Formula & Space group & Case & Theory & Remark & Formation energy from the elements [eV atom⁻¹] & observed \\
\hline
NaHf2Cl6 & P-31m & - & DFT-LDA & - & -1.76 & - \\
Mn0.233Zn0.767Ni & Pm-3m & random alloy & r2SCAN meta-GGA & The cell didn't keep the structure that is given, since it was strained by 9%, so its values are those of a distorted form & -0.24 & - \\
Fe6CoSi7 & P4/mmm & - & HSE06 hybrid DFT & - & -0.04 & - \\
BeHgMgTe3 & Imm2 & - & GAM & - & -0.04 & - \\
Ta5C4 & I4/m & - & r2SCAN meta-GGA & - & -0.69 & - \\
CeIrI & P-3m1 & - & r2SCAN+rVV10 & - & -1.17 & - \\
Zr5Bi & Cmmm & - & r2SCAN meta-GGA & - & -0.16 & - \\
Ca5Al2Bi & I4/mcm & - & r2SCAN meta-GGA & - & -0.48 & - \\
BaSn2P2 & R-3m & - & r2SCAN+rVV10 & - & -0.61 & - \\
Ag2CdSnTe4 & I-42m & - & HSE06+D3 & - & -0.21 & - \\
Sn2SeS & Pmc21 & - & r2SCAN+rVV10 & - & -0.49 & - \\
CrIrSe & Cmcm & - & r2SCAN+rVV10 & - & -0.26 & - \\
GdNi2SiH & Cmcm & - & r2SCAN meta-GGA & - & -0.71 & - \\
Mg4In & I4/m & - & r2SCAN meta-GGA & - & -0.07 & - \\
Mg2Ni2AgZn5 & P4/mbm & - & r2SCAN meta-GGA & - & -0.15 & - \\
D022 titanium trialuminide & - & - & r2SCAN+D3(BJ) & - & -0.44 & formation enthalpy -34 kcal/mol \\